First-principles data

Compound, Symmetry, Method, Result
YPO₂S, P3m1, DFT-PBEsol, conventional cell volume (5 atoms) 74.72 Å³; volume per atom 14.94 Å³
CoScZrO5, P4mm, r2SCAN+U, unit-cell volume 108.6 Å³; number of atoms in the cell 8
RbKScF₅, Pmmm, DFT-r2SCAN, conventional cell volume (8 atoms) 155.5 Å³; volume per atom 19.44 Å³
CsCl-type TlBr, Pm-3m, DFT-PBE, unit cell volume 66.43 Å³; number of atoms in the cell 2
Ba2TlNbO6, I4/m, DFT-r2SCAN, volume of the conventional unit cell (20 atoms) 299.1 Å³; volume per atom 14.96 Å³
ZrSi₆C₇, R3m, r2SCAN+rVV10, "unit cell volume (hexagonal axes, Z = 3) 465.7 Å³; volume per atom 11.09 Å³"
Ti₅Au₂Al, I4/mmm, EAM (force field), unit cell volume 286.5 Å³; number of atoms in the cell 16
BaSrCuS₃, Cmcm, r2SCAN+rVV10, unit-cell volume (Z = 4) 603.1 Å³
Y₃IrPd₂Al₃, P6̄2m, DFT-PBEsol, unit-cell volume 172.9 Å³; number of atoms in the cell 9
Ba2SO, Pmma, N12, unit cell volume 203.0 Å³; number of formula units Z 2
AgGaTe2, I-42d, DFT-PBEsol, unit cell volume (Z = 4) 477.2 Å³
AgCuPd2F8, P-1, DFT-r2SCAN, cell volume V (24 atoms) 318.7 Å³; volume per atom 13.28 Å³
TeO₂, Ima2, DFT-r2SCAN, cell volume V 402.0 Å³; number of atoms in the cell 24; volume per atom 16.75 Å³
GaAl₃P₃Sb, Pmm2, DFT-PBEsol, unit-cell volume 178.5 Å³; number of formula units Z 1
V6CuNi, Pm-3, DFT-PBE, cell volume V (8 atoms) 102.9 Å³
Li₂IrCd, F4̄3m, DFT-PBEsol, unit cell volume 241.4 Å³; number of formula units Z 4